Calculated properties

Calculations on Ta2N (P-31m) with r²SCAN, harmonic yield a ratio of the lowest phonon gap's upper edge to its lower by r2SCAN (1 if there is no gap) of 2.17, a zero-point energy by r2SCAN of 55.0 meV per atom and a vibrational entropy at 298 K by r2SCAN of 75.0 J/(mol K). As measured, Ta2N (hexagonal) has a standard entropy of 74.5 J/(mol K) (298 K).